According to r2SCAN, the (10-13) surface of Ti5GeN4 (P63/mmc) has an E_surf of 2.10 J/m².

At the r2SCAN level, lanthanum manganese zirconium sulfide (La2MnZrS6) (P21/c, no. 14) (at 600 K) shows a wavenumber below which modes carry 50% of the heat in a polycrystal with 100 nm grains of 46 1/cm and a wavenumber below which modes carry 90% of the heat in a polycrystal with 100 nm grains of 147 1/cm.

According to r2SCAN+U+rVV10, indium chromium fluoride (In2CrF5) (C2/m, no. 12) has a size of the Cr NMR quadrupolar coupling C_Q of 13.0 MHz and a highest zero-field quadrupole resonance frequency of the Cr nuclei of 6.57 MHz.

At the r2SCAN level, the (100) surface plane of cobalt boride (CoB) (Pnma, no. 62) (top layer Co, then B) shows a vacuum work function of 4.28 eV.

According to r2SCAN, TiVW2N4 (Amm2) has a ΔH_f of -1.04 eV atom⁻¹.

At the r2SCAN level, intermetallic Ta6MoFe (I4/mmm, no. 139) shows a n(Ta 5d) per atom summed over filled states of 4.0, a Ta 5d-band center vs. E_F (occupied states) of -2.02 eV, a n(Mo 4d) per atom summed over filled states of 5.5, a Mo 4d-band center vs. E_F (occupied states) of -2.12 eV, a n(Fe 3d) per atom summed over filled states of 6.8 and a Fe 3d-band center vs. E_F (occupied states) of -1.88 eV.

According to r2SCAN, Mg4RhPt2 (R-3m) has a ΔH_f of -0.68 eV atom⁻¹.

According to r2SCAN, ZnGaON (P1) has a Zn 3d contribution to N(E_F) in states per eV per Zn atom of 0.011, a Ga 4s contribution to N(E_F) in states per eV per Ga atom of 0.003, a Ga 4p contribution to N(E_F) in states per eV per Ga atom of 0.002, an O 2p contribution to N(E_F) in states per eV per O atom of 0.004 and a N 2p contribution to N(E_F) in states per eV per N atom of 0.059.

At the r2SCAN+rVV10 level, LaN(100) on a rhombohedral Al2O3(11-23) substrate shows a work of separation of 2.20 J/m², a closest atomic contact across the interface of 1.82 Å and an interfacial dipole of -0.72 eV.

According to r2SCAN+U+rVV10, Mn2PtI8 (C2/m) has a magnetization M of 0.00 Bohr magnetons per atom.

At the r2SCAN level, Sr3B2S6 (C2/c) shows a K/G of 1.76, a longitudinal sound velocity of 4.74 km/s, a transverse acoustic velocity of 2.69 km/s, an average speed of sound of 2.99 km/s, a T_Debye of 311 K and a theoretical minimum κ_L of 0.69 W/m·K.

According to r2SCAN with HSE06 band edges, a H interstitial defect (H(i)) in magnesium cadmium oxide (MgCdO2) (R-3m, no. 166) has a charge-state transition level (0/+) referenced to the VBM of 2.92 eV and a charge-state transition level (0/+) under the CBM of 0.02 eV.

According to r2SCAN, an excess electron self-trapped as a small polaron in calcium aluminum oxide (CaAl2O4) (P21/m, no. 11) has an E_trap of 0.47 eV, an energy level below the conduction band minimum of 1.54 eV and a lattice distortion energy of 1.07 eV.

At the r2SCAN+rVV10 with HSE06 band edges level, GeF2(101)/rhombohedral Al2O3(01-12) shows a valence band offset (GeF2 relative to Al2O3) of 0.349 eV and a conduction band offset (GeF2 relative to Al2O3) of -2.71 eV.

According to r2SCAN, Cu3Au-type CrPt3 has a DOS at E_F of 1.24 per eV per atom.

At the r2SCAN+SOC level, holes in Ba2CuScO4 (P4/mmm) shows a thermopower at 300 K for a doping level of 1e+18 cm⁻³ of 725 uV/K, a thermopower at 300 K for a doping level of 1e+19 cm⁻³ of 528 uV/K, a thermopower at 300 K for a doping level of 1e+20 cm⁻³ of 343 uV/K and a thermopower at 300 K for a doping level of 1e+21 cm⁻³ of 196 uV/K.

At the r2SCAN+rVV10 level, rubidium barium uranium sulfide (Rb2BaU2S7) (I4/mmm, no. 139) shows a formation energy relative to the convex hull of 0.0 meV/atom, an energy of cohesion of 4.90 eV atom⁻¹, a ρ of 4.66 g cm⁻³ and a formation energy per atom including spin-orbit coupling of -1.792 eV atom⁻¹.

According to r2SCAN, intermetallic YAuAl (P-6m2, no. 187) has an average Y Bader charge of 1.72 e, an average Au Bader charge of -2.55 e and an average Al Bader charge of 0.83 e.

According to HSE06, Nd2Hf2O5S2 (I4/mmm) (remark: 4f levels left out) has a theoretical energy band gap of 3.35 eV.

According to r2SCAN, hafnium iron cobalt boride (HfFeCoB2) (I-4m2, no. 119) has a shear modulus G of 146 GPa, an E of 357 GPa, a Poisson's coefficient ν of 0.23, a ρ of 10.1 g cm⁻³, a K of 217 GPa and a universal elastic anisotropy index of 0.47.

At the r2SCAN+rVV10 level, amorphous Si67La19Ti14 oxide (remark: a learned potential made the glass) shows a mass density of 3.28 g cm⁻³.

At the LDA level, Tl2AlH5 (P4/mmm) shows a Voigt–Reuss–Hill shear modulus of 13.95 GPa, a VRH Young's modulus of 36.36 GPa, a C11 of 56.56 GPa, a C12 of 1.52 GPa and a C13 of 25.80 GPa.

According to r2SCAN, intermetallic HfTaIr (Pmmn, no. 59) has a Fermi-level DOS including spin-orbit effects of 0.62 per eV per atom and a cohesive energy including spin-orbit coupling of 7.30 eV atom⁻¹.

At the r2SCAN level, eitelite Na2Mg(CO3)2 (at 300 K) shows a wavenumber below which modes carry 50% of the heat in a polycrystal with 100 nm grains of 94 1/cm and a wavenumber below which modes carry 90% of the heat in a polycrystal with 100 nm grains of 245 1/cm.